* Fe4Ni7Cu in #2: r2SCAN N_3d(EF) of Fe in states/(eV·Fe atom) 0.66, N_3d(EF) of Ni in states/(eV·Ni atom) 0.61, N_3d(EF) of Cu in states/(eV·Cu atom) 0.23
* (001)-oriented Mg5YAg6 surface in #10, 14.2 Å film: HSE06 work function φ 4.05 eV
* (0001)-oriented alpha-Ta2C surface, outermost layer Ta, subsurface C: r2SCAN mean tensile surface stress (τ11 + τ22)/2 2.8 N/m
* MgCo8 in #139: r²SCAN+SOC MCA constant 0.088 MJ/m³, magnetic anisotropy energy (MAE) 0.0070 meV per magnetic atom, anisotropy field 0.14 T, hardness parameter κ 0.21, theoretical limit of the magnetic energy product (BH)_max 160 kJ/m³, spin magnetization 1.59 T
* MgCdTe2 in #123: rev-vdW-DF2 lowest zone-centre optic mode frequency (negative when imaginary) 32.25 1/cm
* Zn2GeO4 in #74: HSE06 total magnetic moment per atom 0.00 μB per atom
* amorphous Ga0.7Ta0.3O1.8 on InP: dielectric-dependent PBE0 (remark: a learned potential made the glass; this method failed its lab check) calculated band gap of the dielectric 5.654 eV
* Hf2N2S in Immm: r2SCAN K/μ 2.00, longitudinal sound velocity vL 5.35 km s⁻¹, transverse elastic wave velocity vt 2.93 km s⁻¹, mean sound speed 3.27 km s⁻¹, Debye characteristic temperature 381 K, κ_min 0.96 W m-1 K-1
* (101)-oriented CuCdF4 surface in #140, outermost layer F, subsurface Cd, from the bulk band edges: r2SCAN surface ionization potential (IP) 7.01 eV
* Cs2K2HgSb2 in #166: PBEsol Debye temperature from elastic wave velocities 96.39 K
* Ba2CoRhO6 in I4/mmm: r²SCAN+U N(EF) 0.27 per eV per atom
* LBO (LiB3O5): revPBE+D3 enthalpy of formation -2.34 eV/atom [expt.: formation enthalpy = -1113.7 kcal/mol for Li2B6O10, or -2.683 eV/atom (polycrystal, 298 K, solution calorimetry)]